r2SCAN run on LiPd2Cu (Fm-3m) finished: conventional cell volume (16 atoms) = 209.8 Å³, volume per atom = 13.11 Å³
PBEsol run on SrAg2PbGe (No. 5) finished: unit cell volume = 236.3 Å³, number of atoms in the cell = 10, volume per atom = 23.63 Å³
MACE-MPA-0 (machine-learned potential) run on Ba2PdNiSb2 (No. 187) finished: conventional cell volume = 176.1 Å³, number of atoms in the cell = 6, volume per atom = 29.34 Å³
r2SCAN+rVV10 run on RaGe3 (No. 194) finished: unit-cell volume (8 atoms) = 216.8 Å³